1. Y2IrPt3Ga4 [P-4m2]: r2SCAN meta-GGA unit cell volume 181.8 Å³, number of formula units Z 1
2. Sn3SSeTe [Cm]: DFT (PBEsol) volume of the unit cell (Z = 2) 322.0 Å³